DFT results

Task: estimate the r²SCAN+U+rVV10 result for Na7Fe9O18 (space group P-1).
Answer: cell volume 375.0 Å³ and number of atoms in the cell 34